First-principles data

CaLaPS in R3m by r2SCAN+rVV10 and r2SCAN (remark: signs depend on the cell's orientation) -> piezoelectric charge coefficient d15 -1.8 pC/N, piezoelectric charge coefficient d22 0.7 pC/N, piezoelectric charge coefficient d31 0.7 pC/N, piezoelectric charge coefficient d33 -0.7 pC/N